First-principles data

CoP₃O₉ (No. 2) by r2SCAN+U → electrons per atom (filled shells, Co 3d) 6.7, band centre from the valence band top (filled shells, Co 3d) -4.98 eV, electrons per atom (filled shells, P 3p) 1.1, band centre from the valence band top (filled shells, P 3p) -6.05 eV, electrons per atom (filled shells, O 2p) 5.0, band centre from the valence band top (filled shells, O 2p) -3.31 eV
Pm-3m ScPt(110) on F-43m SiGe(110) by r2SCAN+rVV10 → shortest distance across 2.43 Å, interface dipole -1.04 eV
Pd₄Cu₅B (No. 12) by DFT-r2SCAN → shear modulus 31.7 GPa, Young's modulus 89.4 GPa, Poisson ratio 0.41, density 9.85 g/cm³, hydrostatic bulk modulus 163 GPa, universal anisotropy index 5.8
Ca₂NiIrSn₂ (No. 72) by DFT-r2SCAN → mean Bader charge (Ca) 1.36 e, mean Bader charge (Ni) -0.45 e, mean Bader charge (Ir) -1.27 e, mean Bader charge (Sn) -0.50 e
LiCuAl2O4 (R-3m), 2 + 2 superlattice by SOGGA → volume 9.8 Å³ per atom
In₆Sn₅ (No. 12) by DFT-r2SCAN → interband ε2 (0.5 eV) 183, interband ε2 (0.75 eV) 110, interband ε2 (1 eV) 76, interband ε2 (1.25 eV) 58, interband ε2 (1.5 eV) 43, interband ε2 (2 eV) 22
NbIrCoAl (No. 216) by DFT-HSE06 → volume 14.4 Å³ per atom
Td-molybdenum ditelluride by r2SCAN+rVV10 → mean Bader charge (Mo) 0.65 e, mean Bader charge (Te) -0.32 e
SrCaLa2Au (P4/mmm) by DFT-HSE06 (remark: without LO-TO splitting) → highest zone-center phonon frequency 201 cm⁻¹
Ba₅Sm₈Mn₄O₂₁ (No. 87) by r2SCAN+U → mean electron effective mass 2.80 electron masses
RaThBi₂ (No. 166) by DFT-HSE06 → calculated least direct gap 0.82 eV, calculated band gap with spin-orbit coupling 0.00 eV
Y4Al2O (I4/mmm), (001) surface by DFT-r2SCAN → work function 3.06 eV
Al2GaPAs2 (Imm2), (010) surface, 11.9 Å film by DFT-r2SCAN → surface electron affinity 4.11 eV
krieselite (Al₂GeO₄F₂), oxygen antisite on the fluorine site by DFT-HSE06 → transition level above valence band (+1/0) 0.04 eV, transition level below conduction band (+1/0) 6.43 eV, transition level above valence band (0/-1) 2.81 eV, transition level below conduction band (0/-1) 3.66 eV
Cu₂Co(AsO₄)₂ (No. 2) by r2SCAN+U → quadrupole coupling size (Co) 77.6 MHz, highest NQR line (Co) 15.8 MHz, field gradient Vzz (As) -6.31 ×10²¹ V/m², field gradient's asymmetry (As) 0.67, quadrupole coupling size (As) 47.5 MHz, highest NQR line (As) 25.5 MHz
NaAg₂(HF₂)F₂ (No. 42) by DFT-r2SCAN → electron mass (along c) 0.48 m_e, electron mass (along a) 0.54 m_e, electron mass (along b) 0.67 m_e
film of orthorhombic Mo₂C(101) on tetragonal HfO₂(101) by r2SCAN+rVV10 with HSE06 band edges (remark: this method failed a lab check: a barrier's change between two metals on one substrate) → electron barrier 2.61 eV, hole barrier 3.69 eV
Mg5SeS4 (I4/mmm) by GW (G0W0@r2SCAN) → calculated band gap 4.46 eV
Mg₃Pt₅ (No. 55) by DFT-r2SCAN → volume 15.3 Å³ per atom
YBi₂Se₄ (No. 166), start: r²SCAN by G0W0@r2SCAN → lifetime of electrons at 2 eV by G0W0 1.8 fs, inelastic mean free path of electrons at 2 eV by G0W0 0.6 nm, lifetime of holes at 2 eV by G0W0 11.0 fs, inelastic mean free path of holes at 2 eV by G0W0 2.9 nm, inelastic mean free path of electrons at 5 eV by G0W0 0.8 nm
TiNbN₂ (No. 123) by DFT-r2SCAN → reflectance (450 nm) 70 %, reflectance (550 nm) 86 %, reflectance (633 nm) 91 %, reflectance (650 nm) 92 %
CdGe2O5 (P-1) by DFT-r2SCAN → elastic constant (C45) 14.4 GPa, elastic constant (C46) 5.9 GPa, elastic constant (C56) 15.1 GPa
Sn₂PtS₄Se₂ (No. 8), freestanding sheet, 1L by r2SCAN+D3(BJ) (remark: doubtful) → surface ionization energy 6.27 eV
Hf4GeSi (I422) by DFT-r2SCAN → volume 18.8 Å³ per atom